r2SCAN with spin–orbit coupling predicts that conduction electrons in GeSiSe3 (space group C2/m, monoclinic) (remark: The undoped crystal's own electrons and holes change the coefficient by 10 μV/K or more up to 10¹⁸ per cm³ at 900 K, and the second set's often at heavier doping and lower temperature too. Those values hang on the gap, and on giving electrons and holes the same relaxation time. r2SCAN usually makes a gap too narrow. HSE06 gives these bands a gap of 1.55 eV) has a Seebeck coefficient at 900 K and a carrier concentration of 1e+18 cm⁻³ of -568 uV/K, a Seebeck coefficient at 900 K and a carrier concentration of 1e+19 cm⁻³ of -384 uV/K, a Seebeck coefficient at 900 K and a carrier concentration of 1e+20 cm⁻³ of -202 uV/K and a Seebeck coefficient at 900 K and a carrier concentration of 1e+21 cm⁻³ of -100 uV/K.
HSE06 gives VSnLi2Br6 (space group R3, rhombohedral) a max. abs. magnetic moment per V atom (within atomic spheres) of 2.59 μB.
r2SCAN+rVV10 predicts that NpBaRbS4 (space group I4mm, tetragonal) has a valence-band separation Ev1 − Ev2 within the VBM spin channel of 0.37 eV.
r²SCAN gives PdMg12Ca16 (space group Cm, monoclinic) an average atomic basin volume of calcium from Bader analysis of 20.5 Å3, an average atomic basin volume of magnesium from Bader analysis of 46.0 Å3 and an average atomic basin volume of palladium from Bader analysis of 54.4 Å3.
HSE06 gives SmTaO4 (space group P2/c) (remark: 4f levels left out) a calculated Eg^dir of 6.02 eV. Experimentally, SmTaO4 (C2/c) has an optical gap of 3.68 eV (diffuse reflectance).
r²SCAN gives Pd4NiCo (space group Cmmm, orthorhombic) a real part of the dielectric function at 633 nm of -14 and an optical dielectric constant (imaginary part, 633 nm) of 23.
r²SCAN gives Al2CaGe2 (space group P63/mmc, hexagonal) a bulk modulus of 63 GPa.
r²SCAN gives Hf3Te (space group C2/m, monoclinic) (nonmagnetic calculation) a crystallographic density Dx of 10.09 g/cc, a cohesive energy per atom of 5.60 eV atom⁻¹ and a density of states at the Fermi level of 0.861 per eV per atom.